Calculated properties

According to r²SCAN, Si39C41 [Pm] has a unit cell volume of 816.8 Å³ and a number of formula units Z of 1.
At the GGA-PBEsol level, SnCd₄S₅ [#166] shows a unit cell volume (hexagonal axes) of 614.1 Å³ and a number of atoms in the cell of 30.
According to r²SCAN, WSi [#129] has a unit cell volume (4 atoms) of 55.97 Å³.
At the GGA-PBEsol level, InSn3 [Fm-3m] shows a unit cell volume of 421.6 Å³ and a number of atoms in the cell of 16.